Computed values

Li<sub>3</sub>Pt<sub>2</sub>Bi<sub>2</sub> (I-42d, No. 122)
functional: r2SCAN+rVV10
unit cell volume (28 atoms): 514.1 Å³
volume per atom: 18.36 Å³

Ca<sub>2</sub>BiNbO<sub>6</sub> (Amm2, No. 38)
functional: r²SCAN
unit cell volume: 420.2 Å³
number of atoms in the cell: 20